Computed values

r²SCAN+rVV10 run on AgCdCl6 (P-1) finished: magnetic moment per atom = 0.0 μB/atom
HSEsol run on CdCu₂SiTe₂Se₂ (Fmm2, orthorhombic) finished: magnetic moment per atom = 0.0 μB/atom
r2SCAN run on AgIrDy₂ (Fm-3m, cubic) (remark: 4f moments left out) finished: magnetic moment per atom = 0.0 μB/atom
r2SCAN run on Zr5TiPd4 (P4/mmm) finished: magnetic moment per atom = 0.1 μB/atom
r2SCAN run on NpOSe (P4/nmm, tetragonal), +2.4% [100] uniaxial strain (remark: doubtful: the cells may be in different spin or electronic states, so their differences needn't come from the stated change) finished: magnetic moment per atom = 1.0 μB/atom
r²SCAN+rVV10 run on Mg₃Ba₂O₅ (Cmc2₁, orthorhombic) finished: magnetic moment per atom = 0.0 μB/atom
OFR2 run on Ni₇Mn (I4/mmm, tetragonal), at the lattice parameters of MnFe₇ finished: magnetic moment per atom = 0.9 μB/atom
PBEsol+U run on Mn₂LaSiN (Cmcm, orthorhombic), +1.5% [100] uniaxial strain finished: magnetic moment per atom = 0.0 μB/atom
AM05 run on NiSO₄ (Cmcm, orthorhombic) (remark: in its own antiferromagnetic order) finished: magnetic moment per atom = 0.0 μB/atom
r²SCAN+U run on Np₃MgK₂O₁₂ (P-1, triclinic) finished: magnetic moment per atom = 0.1 μB/atom
r2SCAN run on Cu₃LaO₆ (P-1, triclinic) finished: magnetic moment per atom = 0.0 μB/atom
r²SCAN+U run on RuTi₂O₆ (P-42₁m, tetragonal) finished: magnetic moment per atom = 0.0 μB/atom
PBEsol run on ZrNiAl-type SnAgEr finished: magnetic moment per atom = 0.9 μB/atom
r2SCAN run on ZnNi₂Co (P4/mmm, tetragonal) finished: magnetic moment per atom = 0.7 μB/atom
r2SCAN run on HfMnAu4 (C2/m) finished: magnetic moment per atom = 0.7 μB/atom
r2SCAN run on CuAsSe (Pbcn, orthorhombic) finished: magnetic moment per atom = 0.0 μB/atom
PBEsol run on Ni₇Ta (Fm-3m, cubic), at the lattice parameters of CrNi₇ finished: magnetic moment per atom = 0.1 μB/atom
r2SCAN run on TiTa6Sn (Amm2) finished: magnetic moment per atom = 0.1 μB/atom
SOGGA run on Ni3AuC (Pm-3m), on the lattice of Ni3AuO finished: magnetic moment per atom = 0.1 μB/atom
r2SCAN run on AlCoSc (Amm2, orthorhombic) finished: magnetic moment per atom = 0.0 μB/atom
r2SCAN run on NiF₃ (R-3, rhombohedral) finished: magnetic moment per atom = 0.2 μB/atom
r2SCAN run on L12 HfPt3 (Pm-3m) finished: magnetic moment per atom = 0.0 μB/atom
r2SCAN run on La₃O₄ (R-3m, rhombohedral) finished: magnetic moment per atom = 0.0 μB/atom
r2SCAN run on FeRuBaO₆ (P312, trigonal) finished: magnetic moment per atom = 0.7 μB/atom
r2SCAN run on Lu2Ir2O7 (Fd-3m) finished: magnetic moment per atom = 0.2 μB/atom
r2SCAN run on SnTiO₄ (P-42₁m, tetragonal) finished: magnetic moment per atom = 0.0 μB/atom
PBEsol run on Ti3Co13 (P-6m2), at 16 GPa finished: magnetic moment per atom = 0.8 μB/atom
r²SCAN+rVV10 run on NaTeF₅ (Pbcm, orthorhombic) finished: magnetic moment per atom = 0.0 μB/atom
HSE06 run on Zn₂AsI (I-42d, tetragonal) finished: magnetic moment per atom = 0.0 μB/atom
r²SCAN+U run on RuCrFe₂O₆ (R3, rhombohedral) finished: magnetic moment per atom = 0.2 μB/atom
r²SCAN+rVV10 run on Bi₄Pd₃Ce₃ (I-43d, cubic) finished: magnetic moment per atom = 0.1 μB/atom
r²SCAN+U run on Sr₄BaO₅ (R-3m, rhombohedral) finished: magnetic moment per atom = 0.0 μB/atom